Calculated properties

Q: What does GGA-PBEsol give for SrAu<sub>5</sub> (space group P6/mmm) (cell parameters taken from SrPt<sub>5</sub>)?
A: The electron-phonon resistivity at 300 K is 14 uOhm cm.

Q: What does r²SCAN give for Mg<sub>8</sub>PtIn<sub>5</sub> (space group I-4m2)?
A: The C<sub>abs</sub>/V of a small sphere in water (400–700 nm) is 9.2 μm²/μm³ and the C<sub>abs</sub>/V of a small sphere in water (700–1350 nm) is 2.6 μm²/μm³.